Computed values

Calculations on rhombohedral S1 Sc8 Si3 Te4 (space group R-3m) with r2SCAN yield a plasma energy of 3.10 eV, a vF,rms of 4.93 ×10⁵ m/s, a bulk resistivity × electron mean free path of 26.4 ×10⁻¹⁶ Ω m², a smallest principal plasma frequency of 2.46 eV, an ωp,max of 3.37 eV and a ρ × λ (best axis) of 22.8 ×10⁻¹⁶ Ω m².
With r2SCAN, we obtain for Y4AlSi4 (space group C2/m) a plasma energy of 2.78 eV, a vF,rms of 3.74 ×10⁵ m/s, a bulk resistivity × electron mean free path of 25.9 ×10⁻¹⁶ Ω m², a smallest principal plasma frequency of 2.48 eV, an ωp,max of 3.25 eV and a ρ × λ (best axis) of 19.3 ×10⁻¹⁶ Ω m².
With r2SCAN, we obtain for tetragonal Mo4 Nb5 Ni1 (space group P4/mmm) a plasma energy of 4.62 eV, a vF,rms of 4.17 ×10⁵ m/s, a bulk resistivity × electron mean free path of 11.3 ×10⁻¹⁶ Ω m², a smallest principal plasma frequency of 3.72 eV, an ωp,max of 5.01 eV and a ρ × λ (best axis) of 9.53 ×10⁻¹⁶ Ω m².
Calculations on tetragonal Ti1 W1 Zn1 (space group P4/nmm) with r2SCAN yield a plasma energy of 2.41 eV, a vF,rms of 2.21 ×10⁵ m/s, a bulk resistivity × electron mean free path of 21.6 ×10⁻¹⁶ Ω m², a smallest principal plasma frequency of 1.38 eV, an ωp,max of 2.79 eV and a ρ × λ (best axis) of 17.1 ×10⁻¹⁶ Ω m².
With r2SCAN, we obtain for tetragonal Mg4 Ni1 Pt5 (space group P4/mmm) a plasma energy of 5.96 eV, a vF,rms of 6.77 ×10⁵ m/s, a bulk resistivity × electron mean free path of 12.1 ×10⁻¹⁶ Ω m², a smallest principal plasma frequency of 5.30 eV, an ωp,max of 6.26 eV and a ρ × λ (best axis) of 10.5 ×10⁻¹⁶ Ω m².
With r2SCAN, we obtain for tetragonal In4 Pd5 Zn1 (space group P4/mmm) a plasma energy of 6.95 eV, a vF,rms of 9.84 ×10⁵ m/s, a bulk resistivity × electron mean free path of 10.2 ×10⁻¹⁶ Ω m², a smallest principal plasma frequency of 6.43 eV, an ωp,max of 7.19 eV and a ρ × λ (best axis) of 9.32 ×10⁻¹⁶ Ω m².
With r2SCAN, we obtain for monoclinic B10 Er3 Ni19 (space group C2/m) a plasma energy of 2.06 eV, a vF,rms of 1.79 ×10⁵ m/s, a bulk resistivity × electron mean free path of 22.4 ×10⁻¹⁶ Ω m², a smallest principal plasma frequency of 1.90 eV, an ωp,max of 2.17 eV and a ρ × λ (best axis) of 20.4 ×10⁻¹⁶ Ω m².
Calculations on tetragonal Cd3 La4 Li1 (space group I4/mmm) with r2SCAN yield a plasma energy of 3.16 eV, a vF,rms of 3.56 ×10⁵ m/s, a bulk resistivity × electron mean free path of 19.5 ×10⁻¹⁶ Ω m², a smallest principal plasma frequency of 3.13 eV, an ωp,max of 3.21 eV and a ρ × λ (best axis) of 19.0 ×10⁻¹⁶ Ω m².